Computed values

crystal  space group  system  theory  softest optical mode frequency at q = 0 (negative if unstable) [1/cm]
Ag5Al  P4/mmm  +1.5% uniaxial strain along [100], other dimensions held  GGA-PBEsol  56.23